Calculated properties

## Ge3SnSiC3 (space group Cm)
revPBE0 results
computed band gap: 1.3 eV